Calculated properties

1. Si: the Si(001) surface with 1 C, 2 O and 3 H added, structure f7376b: PBEsol energy relative to the initial configuration -0.32 eV